B1WC predicts that Be3ZnTe2S2 (space group Cmm2) has a mixing enthalpy with respect to P$\bar{4}$3m Be$_3$ZnTe$_4$ and P$\bar{4}$3m Be$_3$ZnS$_4$ of 90.75 meV/atom.